{"compound": "Co₃Ru₃Ni₂Cu₆", "space_group": "#38", "method": "N12", "remark": "another spin order may be lower", "net magnetic moment [μB per formula unit]": 3.28}
{"compound": "Cd(SCN)2", "space_group": "C2/m", "method": "DFT-r2SCAN", "net moment per formula unit [μB]": 0.00}